Simulation summary

r²SCAN+rVV10 run on ordered Ga0.75Al0.25Se [P6_3mc, no. 186] finished: hull distance = 17 meV atom⁻¹, cohesive energy = 3.67 eV/atom, ρ = 4.65 g cm⁻³
r²SCAN+rVV10 run on hexagonal ZnO(11-20)/tetragonal ScVO4(110) finished: work of separation W_sep = 0.850 J/m², shortest distance across the interface = 2.01 Å, dipole potential step across the interface = -0.309 eV
r²SCAN run on Au4Sr3Zn4 [Immm, no. 71] finished: CIE L* = 83, color coordinate a* = 4, b* = 0.00, chroma C* = 4
HSE06 run on Zn2GeSiN4 [Pmn21] finished: theoretical band gap = 3.5 eV